Simulation summary

Aurivillius-phase SrBi2Ta2O9 (Cmc2_1), Sn_Bi, in the growth limit that most favours this defect
functional: r2SCAN with HSE06 band edges
formation energy with Fermi level at valence band top (charge +1): -0.83 eV
formation energy with Fermi level at valence band top (charge 0): 1.77 eV
formation energy with Fermi level at valence band top (charge -1): 4.01 eV